First-principles data

## Fe2Ir2Rh2Pt3 in No. 8
HSE06 hybrid DFT results
remark: not the ground state; doubtful
cell volume V: 254.6 Å³
number of formula units Z: 2

## GdAl2 in Fd-3m
vdW-DF-cx results
cell volume V (24 atoms): 485.3 Å³
volume per atom: 20.22 Å³

## Ba3Sr5Bi8O20 in No. 6
r2SCAN meta-GGA results
cell volume V: 726.5 Å³
number of formula units Z: 1

## Ge3C in No. 115
MACE-MPA-0 (machine-learned potential) results
remark: doubtful: it relaxed to a cell whose proportions differ from the given one's by over 8%
cell volume V (4 atoms): 66.78 Å³

## CuPdAu7 in No. 162
EAM (force field) results
cell volume V (Z = 2): 291.8 Å³

## Li2ZnSnSe2Te2 in No. 5
PET-OMat-S (machine-learned potential) results
cell volume V (Z = 2): 453.3 Å³

## SrTaNb2O6 in Amm2
SevenNet-l3i5 (machine-learned potential) results
cell volume V (Z = 2): 263.5 Å³
volume per atom: 13.18 Å³

## SnSi7C2Ge6 in R3m
r2SCAN meta-GGA results
cell volume V (hexagonal axes, 48 atoms): 922.5 Å³

## Sn4PbGeTe6 in No. 12
PET-OMAD-S (machine-learned potential) results
cell volume V (24 atoms): 730.9 Å³

## BiO2 (dibismuth tetroxide) in No. 15
DFT (PBEsol) results
cell volume V: 339.0 Å³
number of atoms in the cell: 24
volume per atom: 14.13 Å³

## Zr2HfO6 in No. 164
r2SCAN meta-GGA results
cell volume V: 98.26 Å³
number of formula units Z: 1
volume per atom: 10.92 Å³

## ZnSc2SnN4 in No. 82
MACE-MPA-0+D3(BJ) (machine-learned potential) results
cell volume V: 223.1 Å³
number of formula units Z: 2

## LiFe2Al3 in No. 47
r2SCAN meta-GGA results
cell volume V (6 atoms): 78.42 Å³

## ordered Si0.1Ge0.9 in No. 119
r2SCAN meta-GGA results
cell volume V: 450.2 Å³
number of atoms in the cell: 20

## Ca5Cd4Sn in No. 123
HSE06 hybrid DFT results
cell volume V: 285.4 Å³
number of atoms in the cell: 10
volume per atom: 28.54 Å³

## PrRu2Al10 in No. 63
r2SCAN meta-GGA results
cell volume V: 853.3 Å³
number of formula units Z: 4
volume per atom: 16.41 Å³

## Sc3Rh2Sn in No. 123
r2SCAN meta-GGA results
cell volume V: 112.6 Å³
number of atoms in the cell: 6
volume per atom: 18.76 Å³

## SrAl2H2 in No. 164
PET-MAD-S 1.6 (machine-learned potential) results
cell volume V (Z = 1): 83.58 Å³

## PdAgAl2 in P4/mmm
PET-OMat-S (machine-learned potential) results
cell volume V (Z = 1): 62.04 Å³
volume per atom: 15.51 Å³

## Sc4Si2N in No. 55
r2SCAN meta-GGA results
cell volume V (Z = 2): 253.4 Å³

## BaCaZr2O6 in P4/mmm
rigid-ion Morse (force field) results
cell volume V: 143.9 Å³
number of formula units Z: 1

## Nb7Mo2O9 in P4/mmm
r2SCAN meta-GGA results
cell volume V (18 atoms): 221.9 Å³

## Mo3Zn in Pm-3n
PET-OMat-S (machine-learned potential) results
cell volume V (8 atoms): 121.4 Å³
volume per atom: 15.17 Å³

## ZrTaIr2Si2 in No. 31
PET-OMat-S (machine-learned potential) results
cell volume V (Z = 2): 186.5 Å³

## RbWOBr4 in No. 5
r2SCAN+rVV10 results
cell volume V: 386.7 Å³
number of atoms in the cell: 14
volume per atom: 27.62 Å³

## Ag2In5 in No. 12
AM05 results
cell volume V (14 atoms): 316.2 Å³

## CuPd2Sn in No. 225
HISS+SOC results
cell volume V: 245.2 Å³
number of atoms in the cell: 16
volume per atom: 15.33 Å³

## Al4SiCN4 in No. 36
HSE06 hybrid DFT results
cell volume V: 414.4 Å³
number of formula units Z: 4
volume per atom: 10.36 Å³

## CrGe4 in No. 51
r2SCAN meta-GGA results
cell volume V (Z = 16): 1667 Å³

## PbZrO3 (lead(II) zirconate) in No. 167
MACE-MPA-0 (machine-learned potential) results
cell volume V (hexagonal axes, 30 atoms): 439.1 Å³

## ordered Cd0.2Zn0.8Se0.8Te0.2 in No. 44
PET-OMat-S (machine-learned potential) results
cell volume V (20 atoms): 518.7 Å³
volume per atom: 25.93 Å³

## ZrGe2O6 in No. 162
r2SCAN meta-GGA results
cell volume V (9 atoms): 94.08 Å³
volume per atom: 10.45 Å³